DFT results

[r2SCAN] ordered CuIn₀.₅Ga₀.₅S₂ in I4̄, tetragonal (remark: signs depend on the cell's orientation): e14 = -0.18 C m⁻², e15 = 0.00 C m⁻², e31 = -0.02 C m⁻², e36 = -0.22 C m⁻²
[r2SCAN+U and HSE06] Al₉CrO₁₂(BO₃)₂ in P1, triclinic (remark: signs depend on the cell's orientation): e21 = -0.02 C m⁻², e22 = -0.12 C m⁻², e23 = 0.11 C m⁻², e24 = -0.01 C m⁻², e25 = -0.01 C m⁻², e26 = 0.00 C m⁻²
[r2SCAN] Ca4SbAsO in I4mm (remark: signs depend on the cell's orientation): e15 = 0.00 C m⁻², e31 = -0.04 C m⁻², e33 = 0.88 C m⁻²
[r2SCAN] Pb₂B₂O₅ in P1, triclinic (remark: signs depend on the cell's orientation): e21 = 0.20 C m⁻², e22 = -0.07 C m⁻², e23 = 0.03 C m⁻², e24 = -0.02 C m⁻², e25 = 0.03 C m⁻², e26 = -0.24 C m⁻²
[r2SCAN] AgCd₂AlO₄ in I4̄2m, tetragonal (remark: signs depend on the cell's orientation): e14 = -0.75 C m⁻², e36 = -0.65 C m⁻²
[r2SCAN] gugiaite (Ca₂BeSi₂O₇) (remark: signs depend on the cell's orientation): e14 = 0.50 C m⁻², e36 = 0.11 C m⁻²
[r2SCAN+rVV10 and r2SCAN] C₈H₆CdClN₃O₃S in P2₁, monoclinic (remark: signs depend on the cell's orientation): e34 = 0.01 C m⁻², e36 = 0.02 C m⁻²
[r2SCAN] NaNiIO₆ in P312, trigonal (remark: signs depend on the cell's orientation): e14 = 0.01 C m⁻², e22 = -0.26 C m⁻²
[r2SCAN+U and HSE06] K₃Co₂F₇ in C2, monoclinic (remark: signs depend on the cell's orientation): e14 = 0.00 C m⁻², e16 = 0.00 C m⁻², e21 = -0.01 C m⁻², e22 = 0.03 C m⁻², e23 = 0.00 C m⁻², e25 = -0.01 C m⁻²
[r2SCAN] Sr₆Ta₂O₁₁ in P1, triclinic (remark: signs depend on the cell's orientation): e11 = -0.14 C m⁻², e12 = 0.11 C m⁻², e13 = 0.06 C m⁻², e14 = -0.01 C m⁻², e15 = -0.02 C m⁻², e16 = -0.10 C m⁻²
[r2SCAN+rVV10 and r2SCAN] AgInGeSe4 in I-4 (remark: signs depend on the cell's orientation): e14 = -0.17 C m⁻², e15 = -0.03 C m⁻², e31 = 0.11 C m⁻², e36 = -0.24 C m⁻²
[r2SCAN] NaCaAlF6 in P321 (remark: signs depend on the cell's orientation): e11 = -0.02 C m⁻², e14 = 0.02 C m⁻²